Computed values

copper zirconium selenide (Cu2ZrSe3) (C2/m, No. 12), (20-1) face by r2SCAN (remark: on (20−1), nearest to Cu and Se) -> energy of H2's fragments side by side in r2SCAN 1.00 eV